A N atom occupying an O lattice site (next to 2 Ir) in pyrochlore iridate Y$_{2}$Ir$_{2}$O$_{7}$ (1/28 substitution) was studied in PBEsol, where its density of states within about 0.4 eV of the Fermi energy equals 0.395 states/eV per atom. Within HISS, a neutral Ca self-interstitial in triclinic In$_{4}$Ca$_{9}$N (P$\bar{1}$) (28 atoms per supercell) is found to have a density of states within about 0.4 eV of the Fermi energy of 0.552 states/eV per atom. Within PBEsol, a neutral N interstitial defect in monoclinic Pt$_{4}$Ta (C2/m) (30 atoms per supercell) (remark: doubtful: it relaxed to a cell whose proportions differ from the given one's by over 8%) is found to have a density of states within about 0.4 eV of the Fermi energy of 0.839 states/eV per atom. Within LAK, orthorhombic Al$_{6}$WNb (Cmmm) is found to have a density of states within about 0.4 eV of the Fermi energy of 0.317 states/eV per atom. monoclinic LaGe (lanthanum monogermanide) (P2$_{1}$/m) was studied in rVV10, where its density of states within about 0.4 eV of the Fermi energy equals 0.810 states/eV per atom. Within PBEsol, tetragonal Au$_{2}$NiPd$_{3}$ (P4/mmm) (antiferromagnetic order between adjacent (001) planes) is found to have a density of states within about 0.4 eV of the Fermi energy of 1.007 states/eV per atom, a largest atomic spin magnetic moment of 0.825 μ_B and a total energy minus that of the run with ferromagnetic starting moments of 2.75 meV per Ni atom. Within LAK, trigonal RuSr$_{2}$BaSb$_{2}$O$_{6}$ (P3m1) ((0001) biaxial strain, ε = +1%) is found to have a density of states within about 0.4 eV of the Fermi energy of 0.293 states/eV per atom. Within vdW-DF, orthorhombic GaAlNi$_{3}$Ta (Pmmm) (1:1 superlattice) is found to have a density of states within about 0.4 eV of the Fermi energy of 0.659 states/eV per atom. Within r2SCAN+rVV10, Ni substituting for Zn in Mg2LaZn3 (P6/mmm) (1 in 18) is found to have a density of states within about 0.4 eV of the Fermi energy of 0.446 states/eV per atom. Within optB86b-vdW, triclinic C$_{28}$H$_{15}$N$_{5}$ (P$\bar{1}$) (under an applied pressure of 1.5 GPa) is found to have a density of states within about 0.4 eV of the Fermi energy of 0.098 states/eV per atom. Within AM05, trigonal Al$_{2}$Co$_{6}$Ni$_{3}$Ir (P3m1) is found to have a density of states within about 0.4 eV of the Fermi energy of 1.272 states/eV per atom, a spin polarisation of the electronic states near the Fermi level of -48.82 % and a largest atomic spin magnetic moment of 1.651 μ_B. Within PBEsol, a Mn atom occupying a W lattice site in hexagonal Ir$_{6}$WNb (P$\bar{6}$m2) (1/6 substitution) is found to have a density of states within about 0.4 eV of the Fermi energy of 0.492 states/eV per atom, a spin polarisation of the electronic states near the Fermi level of 11.74 %, a total spin moment per cell of 3.045 μ_B and a largest atomic spin magnetic moment of 3.034 μ_B. 1T-silicon ditelluride was studied in LDA (VWN) (remark: doubtful), where its density of states within about 0.4 eV of the Fermi energy equals 0.438 states/eV per atom. Ag substituting for Rh in YRuRh2C (Cmmm) (1 in 12) was studied in r²SCAN, where its density of states within about 0.4 eV of the Fermi energy equals 0.478 states/eV per atom. Pd2Ni4ZnCd5 (I4/mmm) (at 3 GPa) was studied in PBEsol, where its density of states within about 0.4 eV of the Fermi energy equals 0.404 states/eV per atom. Within PBEsol, a neutral C interstitial defect in tetragonal Sn$_{4}$AuNi (P4/mmm) (24 atoms per supercell) is found to have a density of states within about 0.4 eV of the Fermi energy of 0.446 states/eV per atom. Within PBEsol, cubic Sn$_{7}$ZnIr$_{4}$ (Fd$\bar{3}$m) (far configuration) (remark: doubtful) is found to have a density of states within about 0.4 eV of the Fermi energy of 0.529 states/eV per atom and a pair association energy (negative favors association) of 0.052 eV. HfSeTe (P3m1) was studied in LDA, where its density of states within about 0.4 eV of the Fermi energy equals 0.234 states/eV per atom. hexagonal InZr$_{4}$MgC$_{2}$ (P$\bar{6}$m2) was studied in PBEsol, where its density of states within about 0.4 eV of the Fermi energy equals 0.558 states/eV per atom. A neutral Ni vacancy (next to 2 Co and 10 Ni) in CoNi7 (Fm-3m) (32-atom cell) was studied in PBEsol, where its density of states within about 0.4 eV of the Fermi energy equals 1.427 states/eV per atom, its spin polarisation of the electronic states near the Fermi level equals -69.08 %, its total spin moment per cell equals 24.48 μ_B and its largest atomic spin magnetic moment equals 1.801 μ_B. A neutral Cu-on-Sn antisite defect in tetragonal Sn$_{2}$Cu$_{2}$AgNi$_{3}$ (P$\bar{4}$m2) (32 atoms per supercell) was studied in r²SCAN, where its density of states within about 0.4 eV of the Fermi energy equals 0.488 states/eV per atom. CaZn11 (I41/amd) was studied in HSEsol, where its density of states within about 0.4 eV of the Fermi energy equals 0.164 states/eV per atom. Within r²SCAN, a W atom occupying a Hf lattice site in tetragonal Ga$_{2}$TiHf (P4/mmm) (1/8 substitution) is found to have a density of states within about 0.4 eV of the Fermi energy of 0.567 states/eV per atom. Within PBEsol, monoclinic Hf$_{2}$Y$_{4}$As$_{5}$P (Cm) is found to have a density of states within about 0.4 eV of the Fermi energy of 0.284 states/eV per atom. A neutral In-on-Zr antisite in ZrIn6 (Fm-3m) (28-atom cell) was studied in TASK, where its density of states within about 0.4 eV of the Fermi energy equals 0.446 states/eV per atom. Within r2SCAN+SOC, a Mo atom occupying a W lattice site (site 2 of 2) in orthorhombic Rh$_{2}$IrW (Amm2) (1/8 substitution) is found to have a density of states within about 0.4 eV of the Fermi energy of 0.665 states/eV per atom. Within r²SCAN, a Sn atom occupying a Te lattice site (next to 2 Cu and 2 Ge) in monoclinic Cu$_{2}$GeTe$_{3}$ (copper germanium telluride) (Cm) (1/15 substitution) is found to have a density of states within about 0.4 eV of the Fermi energy of 0.236 states/eV per atom. MnPt5Co6 (Cmmm) was studied in HSE06, where its density of states within about 0.4 eV of the Fermi energy equals 0.314 states/eV per atom, its spin polarisation of the electronic states near the Fermi level equals -32.33 % and its largest atomic spin magnetic moment equals 4.056 μ_B. orthorhombic Al$_{7}$Ti$_{8}$Ge (Imma) (far configuration) was studied in r2SCAN+SOC, where its density of states within about 0.4 eV of the Fermi energy equals 0.740 states/eV per atom. orthorhombic Ni$_{2}$PdPt$_{3}$Si$_{6}$ (Pmm2) was studied in r²SCAN, where its density of states within about 0.4 eV of the Fermi energy equals 0.251 states/eV per atom, its arithmetic mean of the Voigt and Reuss shear moduli equals 75.59 GPa, its Young's modulus (Voigt–Reuss–Hill average) equals 199.2 GPa, its Poisson's ratio (Hill) equals 0.318, its longitudinal wave speed c$_{L}$ in a polycrystal equals 5.317 km s⁻¹ and its transverse sound velocity v$_{t}$ of the polycrystalline aggregate equals 2.747 km s⁻¹. trigonal Ga$_{3}$N$_{2}$As (P3m1) ((10$\bar{1}$0) biaxial strain, ε = +2%) was studied in PBEsol, where its density of states within about 0.4 eV of the Fermi energy equals 0.174 states/eV per atom and its mean in-plane stress σ$_{∥}$ (positive = tensile) equals 4.124 GPa. A neutral Li interstitial in HfWTi2O8 (C2/m) (36-atom cell) was studied in PBEsol (remark: doubtful: it relaxed to a cell whose proportions differ from the given one's by over 8%), where its density of states within about 0.4 eV of the Fermi energy equals 0.492 states/eV per atom, its spin polarisation of the electronic states near the Fermi level equals 4.79 %, its total spin moment per cell equals 1.125 μ_B and its largest atomic spin magnetic moment equals 0.324 μ_B.